At the r2SCAN+U level, IrNiAcO6 (space group P312, No. 149) shows a distance to the next valence band of its spin of 0.03 eV. According to r²SCAN, ScPd9In2 (space group P4/mmm) has an absorption of a small sphere in water (400 to 700 nm) of 14 μm²/μm³ and an absorption of a small sphere in water (700 to 1350 nm) of 5.3 μm²/μm³. At the r²SCAN level, InAg2Ca3 (space group P4/mmm, No. 123) shows a unscreened plasma energy of free electrons of 5.51 eV, a least unscreened plasma energy over polarisations of 4.41 eV, a lowest plasmon of 10.39 eV, a plasmonic quality −ε1/ε2 at 633 nm of 0.99, a sunlight absorbed by an opaque piece of 31 % and a daylight through a 10 nm film of 49 %. According to r²SCAN, NiFeGaO4 (space group Imma) has a largest atomic moment of 3.64 μB, a magnetisation of 0.49 T and a lead of parallel spins over the best other order of -165 meV per magnetic atom. At the r2SCAN with spin–orbit coupling level, CuIn2AsS2 (space group I-4m2) (remark: The undoped crystal's own electrons and holes change the coefficient by 10 μV/K or more up to 10¹⁹ per cm³ at 300 K, up to 10²⁰ at 600 K and up to 10²⁰ at 900 K, and the second set's often at heavier doping and lower temperature too. Those values, of which some even have their sign reversed, hang on the overlap, and on giving electrons and holes the same relaxation time. r2SCAN can close a real gap) shows a undoped Seebeck coefficient (600 K) of -51 μV/K and a undoped Seebeck coefficient (900 K) of -56 μV/K. According to r²SCAN, Mg5Au4Zn4 (space group I4/m) has a bulk modulus of 82 GPa. According to r²SCAN, V6Mo5As (space group Immm) has an interband ε2 (0.5 eV) of 95, an interband ε2 (0.75 eV) of 81, an interband ε2 (1 eV) of 62, an interband ε2 (1.25 eV) of 50, an interband ε2 (1.5 eV) of 42 and an interband ε2 (2 eV) of 33. According to r²SCAN, rhombohedral alite (tricalcium silicate) has a highest mode slope of 8.0 cm-1/GPa, a highest mode Gruneisen parameter of 0.82, a least Gruneisen parameter of modes from 50 cm-1 of -2.3 and a bulk modulus of 107 GPa. According to r2SCAN shifted to the HSE06 gap, ZnMg14CuO16 (space group P4/mmm, No. 123) has an onset of direct absorption at 1 per μm of 3.14 eV, a calculated onset above band gap of 0.08 eV, an onset of direct absorption at 10 per μm of 3.14 eV, a direct absorption at 589 nm of 0.00 per μm and an efficiency of an ideal solar cell 0.5 μm thick by direct absorption of 1.7 %. According to r2SCAN+rVV10, BiGaO3(100) deposited on Zr3GeO8(001) has a work of separation of 1.79 J/m², a shortest distance across of 2.19 Å and an interface dipole of -2.03 eV. At the r²SCAN level, In3P2Sb (space group I-4m2, No. 119) (pressurized to 3 GPa) shows a lowest optical phonon at the zone centre (negative if imaginary) of 42.29 cm⁻¹, a mean lattice thermal conductivity at 300 K of 14.05 W/(m K), a lattice thermal conductivity across the c axis at 300 K of 16.46 W/(m K) and a mean lattice thermal conductivity at 300 K with a single isotope of each element of 14.11 W/(m K). At the r²SCAN level, Pt2AlCrO8 (space group Immm) (at 600 K) (remark: metallic, and in good metals electrons carry most of the heat; the lattice part leaves out scattering by electrons, so may be too high) shows a lattice thermal conductivity of 20 W/(m K), an isotopically pure lattice thermal conductivity of 20 W/(m K), a lattice thermal conductivity in 100 nm grains of 13 W/(m K), a lattice thermal diffusivity of 5.3 mm²/s, an isochoric heat capacity of 3.73 MJ/(m³ K) and a heat capacity weighted anharmonic linewidth percent of frequency of 1.6. According to rev-vdW-DF2, h-boron nitride (remark: doubtful: the differences between the cells may be largely numerical noise or rounding) has a lowest optical phonon at the zone centre (negative if imaginary) of 87.07 cm⁻¹. According to GGA-PBEsol, SrS4 (space group C2/c) has a calculated band gap of 0.00 eV. According to r2SCAN+rVV10 shifted to the HSE06 gap, CuAuAl2Te4 (space group Pmn21) has a calculated onset above band gap of 0.33 eV, an onset of direct absorption at 10 per μm of 2.75 eV, a direct absorption at 589 nm of 3.3 per μm and an efficiency of an ideal solar cell 0.5 μm thick by direct absorption of 24.7 %. According to r²SCAN, TiRu2Sn (space group Fm-3m) (on the lattice of ZrRu2Sn) has a lowest optical phonon at the zone centre (negative if imaginary) of 173.3 cm⁻¹.